Simulation summary

Formula & Space group & Case & Functional & Remark & Result \\
\hline
Au$_{4}$Al & #87 & - & DFT-r2SCAN & - & permittivity at 633 nm (ε1) -15; permittivity at 633 nm (ε2) 11 \\
glassy Zn$_{0.31}$Sn$_{0.3}$In$_{0.29}$Ga$_{0.1}$O$_{1.495}$ & - & - & r2SCAN+rVV10 & a learned potential made the glass & electronic dielectric constant 4.31; static dielectric constant 14.8 \\
C$_{12}$H$_{8}$CdN$_{8}$S$_{2}$ & #2 & - & r2SCAN+rVV10 & - & field gradient Vzz (Cd) 11.0 ×10²¹ V/m²; field gradient's asymmetry (Cd) 0.42; field gradient Vzz (S) 20.5 ×10²¹ V/m²; field gradient's asymmetry (S) 0.20; quadrupole coupling size (S) 34.4 MHz; highest NQR line (S) 17.3 MHz \\
ScInO3 & R-3 & - & DFT-r2SCAN & - & volume 12.2 Å³/atom \\
Mn$_{5}$Ir$_{4}$ & #139 & at a pressure of 6 GPa & DFT-PBEsol & not the ground state; doubtful: the run may have ended in a false, metastable or unconverged electronic or spin state & density of states within about 0.2 eV of the Fermi level 1.204 states/eV per atom; spin polarisation near the Fermi level 6.67 %; largest spin moment on one atom 2.102 μB \\
Cu$_{5}$Ge & #155 & neutral interstitial N atom, 24-atom supercell, Cu-rich conditions & SG4 & doubtful: it includes the strain energy of another functional's geometry & formation energy 2.15 eV \\
MgIn$_{2}$F$_{8}$ & #12 & - & DFT-r2SCAN & - & rms displacement along one axis at 0 K (Mg) 0.050 Å; rms displacement along one axis at 0 K (In) 0.035 Å; rms displacement along one axis at 0 K (F) 0.063 Å \\
Ta$_{9}$Au$_{8}$C$_{6}$ & #147 & - & DFT-r2SCAN & - & density 16.28 g/cm³; energy above competing phases 103 meV/atom; cohesive energy 6.65 eV/atom; states at Fermi level 0.52 per eV per atom \\
Bi$_{2}$Ge$_{3}$Se$_{6}$ & #160 & - & r2SCAN + spin-orbit coupling & The undoped crystal's own electrons and holes change the coefficient by 10 μV/K or more up to 10²⁰ per cm³ at 300 K, up to 10²¹ at 600 K and up to 10²¹ at 900 K, and the second set's often at heavier doping and lower temperature too. Those values, of which some even have their sign reversed, hang on the overlap, and on giving electrons and holes the same relaxation time. r2SCAN can close a real gap. HSE06 gives these bands no gap & undoped conductivity over relaxation time (a, 300 K) 42 ×10¹⁸ per Ω m s; undoped conductivity over relaxation time (a, 600 K) 42 ×10¹⁸ per Ω m s; undoped conductivity over relaxation time (a, 900 K) 42 ×10¹⁸ per Ω m s \\
MnAg3Au6 & P-1 & - & DFT-r2SCAN & - & formation energy -0.12 eV/atom \\
Pt3La on amorphous ZrO2 & - & - & DFT-r2SCAN & a learned potential made the glass; this method failed a lab check: effective work function on HfO₂ & effective work function 4.23 eV \\
Cs$_{2}$LaPuS$_{4}$ & #10 & - & r2SCAN+rVV10 & - & hole mass (along b) 2.2 m_e; hole mass (at 2° from a) 6.3 m_e; hole mass (at 2° from the normal to the ab plane) 20 m_e \\
Sr$_{2}$ZnGe$_{2}$O$_{7}$ & #113 & holes in the valence band & r2SCAN + spin-orbit coupling & The holes are so heavy that they may hop rather than move in bands, which the calculation assumes & Seebeck coefficient at 900 K (doping 1e+18 per cm³) 881 μV/K; Seebeck coefficient at 900 K (doping 1e+19 per cm³) 683 μV/K; Seebeck coefficient at 900 K (doping 1e+20 per cm³) 484 μV/K; Seebeck coefficient at 900 K (doping 1e+21 per cm³) 287 μV/K \\
Fe$_{7}$Pd & #229 & - & DFT (LDA) & - & density of states within about 0.2 eV of the Fermi level 0.738 states/eV per atom; spin polarisation near the Fermi level -42.62 %; largest spin moment on one atom 2.699 μB \\
Ca$_{2}$Co$_{2}$CP$_{2}$ & #12 & - & DFT-r2SCAN & - & magnetic moment 0.00 μB/atom \\
Nb$_{3}$Si$_{2}$ & #127 & - & DFT-r2SCAN & - & superconducting gap 0.78 meV; gap spread 39 %; London penetration depth 62 nm; coherence length 63 nm; Sommerfeld coefficient with phonon enhancement 13 mJ/(K² mol of formula units); states of both spins at Fermi level 0.66 per eV per atom \\
TbBi$_{2}$O$_{4}$Cl & #123 & calculated at 600 K & DFT-r2SCAN & - & cubic forces at classical thermal displacements percent of harmonic 21; four phonon percent of heat carrying phonons scattering 14; tunnelling percent of conductivity 10 \\
GdBN$_{2}$ & #167 & - & DFT-HSE06 & - & calculated least direct gap 3.41 eV \\
BaDyCo4O7 & Cmc21 & - & r2SCAN+U & - & electron mass (along a) 8.3 m_e; electron mass (along c) 14 m_e \\
Ag$_{0.25}$Cu$_{0.75}$AlSe$_{2}$ & #122 & statistically disordered mixed crystal & DFT-HSE06 & - & calculated band gap 2.23 eV \\
Y$_{6}$AgSe$_{4}$ & #63 & - & r2SCAN+rVV10 & - & field gradient Vzz (Ag) -7.60 ×10²¹ V/m²; field gradient's asymmetry (Ag) 0.27 \\
Ba$_{2}$ScGaO$_{5}$ & #74 & - & DFT-r2SCAN & - & quadrupole coupling size (Sc) 26.3 MHz; highest NQR line (Sc) 5.61 MHz; field gradient Vzz (Ga) -8.80 ×10²¹ V/m²; field gradient's asymmetry (Ga) 0.03; quadrupole coupling size (Ga) 36.4 MHz; highest NQR line (Ga) 18.2 MHz \\
FrRhF$_{6}$ & #148 & - & DFT-HSE06 & - & largest spin moment on one atom 1.201 μB \\
Nb$_{4}$AlC$_{3}$ MAX phase & - & Li atom occupying a Nb lattice site (3-fold site), 12.5% Li doping & DFT-PBEsol & - & density of states within about 0.4 eV of the Fermi level 0.312 states/eV per atom \\